DFT results

1. orthorhombic magnesium selenate (Pnma), substitutional F impurity at the O site (F_O), site 8d at 0.12 0.05 0.33: DD-RSH-CAM ε(+1/-1) − E_v 4.61 eV, E_c − ε(+1/-1) 3.83 eV
2. monoclinic CaO21P6Ta2 (C2/m), substitutional La impurity at the Ca site (La_Ca): r2SCAN with HSE06 band edges (remark: further charges may be stable) ε(+1/0) − E_v 3.85 eV, E_c − ε(+1/0) 0.96 eV
3. zinc-blende gallium nitride (F-43m), missing Ga atom (v_Ga): HSE06 ε(0/-1) − E_v 1.56 eV, E_c − ε(0/-1) 1.44 eV, ε(-1/-2) − E_v 2.14 eV, E_c − ε(-1/-2) 0.86 eV, ε(-2/-3) − E_v 2.64 eV, E_c − ε(-2/-3) 0.37 eV
4. β-silicon nitride, P–vacancy complex (P_Si–v_Si): HSE06 (remark: the host may rearrange around P_Si–v_Si(-1); the host may rearrange around P_Si–v_Si(-2); P_Si–v_Si can rearrange into a lower defect) ε(-1/-2) − E_v 2.76 eV, E_c − ε(-1/-2) 3.01 eV
5. rhombohedral Bi6O12Te (R-3), native Bi interstitial (Bi_i): HSE06 ε(+3/+1) − E_v 1.96 eV, E_c − ε(+3/+1) 1.56 eV
6. monoclinic BO12S3Y (C2/c), missing O atom (v_O), site 8f at 0.15 0.15 0.32: HSE06 ε(+2/0) − E_v 1.74 eV, E_c − ε(+2/0) 5.82 eV
7. tetragonal ordered CuIn0.5Al0.5Te2 (I-42m), substitutional Mg impurity at the Al site (Mg_Al): HSE06 ε(0/-1) − E_v 0.05 eV, E_c − ε(0/-1) 1.15 eV
8. MgSO4 (Pnma), C on O's site, site 8d at 0.12 0.07 0.34: r2SCAN with HSE06 band edges ε(+2/+1) − E_v 2.51 eV, E_c − ε(+2/+1) 5.33 eV, ε(+1/0) − E_v 3.48 eV, E_c − ε(+1/0) 4.36 eV, ε(-1/-2) − E_v 5.45 eV, E_c − ε(-1/-2) 2.39 eV
9. tetragonal Ag2AlBS4 (I-4), substitutional F impurity at the S site (F_S): r2SCAN with HSE06 band edges ε(-1/-3) − E_v 3.15 eV, E_c − ε(-1/-3) 0.07 eV
10. monoclinic sodium copper sulfide Na2Cu4S3 (C2/m), native Cu interstitial (Cu_i): r2SCAN with HSE06 band edges (remark: further charges may be stable) ε(+1/-1) − E_v 0.69 eV, E_c − ε(+1/-1) 0.09 eV
11. beta-boron oxide, substitutional Cl impurity at the O site (Cl_O), site 4a at 0 0.25 0.93: HSE06 (remark: further charges may be stable) ε(+1/-1) − E_v 6.20 eV, E_c − ε(+1/-1) 4.44 eV
12. wurtz-stannite AgCd2GaS4, substitutional Mn impurity at the Ga site (Mn_Ga): HSE06 ε(+1/0) − E_v 0.05 eV, E_c − ε(+1/0) 2.17 eV, ε(0/-1) − E_v 0.67 eV, E_c − ε(0/-1) 1.55 eV
13. a-O66.67Te33.33, substitutional Ti impurity at the Te site (Ti_Te), mean over sites: HSE06 (remark: this method failed its lab check; a learned potential made the glass; the carrier often lies away from the defect) ε(+1/0) − E_v 0.72 eV, E_c − ε(+1/0) 3.20 eV, ε(0/-2) − E_v 2.64 eV, E_c − ε(0/-2) 1.29 eV
14. orthorhombic silver metagermanate (P212121), substitutional Cl impurity at the O site (Cl_O), site 4a at 0.15 0.92 0.96: HSE06 (remark: further charges may be stable) ε(+1/0) − E_v 1.23 eV, E_c − ε(+1/0) 0.09 eV
15. tetragonal lanthanum niobate (I41/a), substitutional Eu impurity at the La site (Eu_La): HSE06 ε(0/-1) − E_v 4.00 eV, E_c − ε(0/-1) 1.78 eV
16. cubic zinc telluride (F-43m), N–H complex (N_Te–H_i): HSE06 (remark: the host may rearrange around N_Te–H_i(-2)) ε(0/-2) − E_v 2.02 eV, E_c − ε(0/-2) 0.21 eV